Simulation summary

Mg2AgAu in Fm-3m was studied in r2SCAN, where its cell volume (Z = 4) equals 282.4 Å³. Within PET-OMat-S (machine-learned potential), orthorhombic CoNi$_5$Si$_2$Ge in Amm2, No. 38 is found to have a volume of the conventional unit cell of 203.3 Å³, a number of atoms in the cell of 18 and a volume per atom of 11.29 Å³. cubic TbMg in Pm-3m, No. 221 was studied in PBEsol, where its volume of the unit cell equals 53.33 Å³ and its number of formula units Z equals 1. orthorhombic Pt$_3$Pd$_3$Ru$_2$ in C222, No. 21 was studied in PBEsol+SOC, where its volume of the unit cell equals 229.7 Å³ and its number of formula units Z equals 2. hexagonal Co$_3$Ti$_3$Si$_2$Ge in P-6, No. 174 was studied in PBEsol, where its conventional cell volume equals 115.5 Å³ and its number of formula units Z equals 1. cubic Cu$_7$W in Fm-3m, No. 225 was studied in r²SCAN+rVV10, where its volume of the conventional unit cell (32 atoms) equals 387.9 Å³. cubic perovskite TiPbO$_3$ was studied in TPSS, where its unit cell volume (Z = 1) equals 61.15 Å³. Within r2SCAN, rhombohedral Sn$_4$Cu$_2$In in R-3m, No. 166 is found to have a volume of the conventional unit cell (hexagonal axes) of 482.2 Å³ and a number of formula units Z of 3.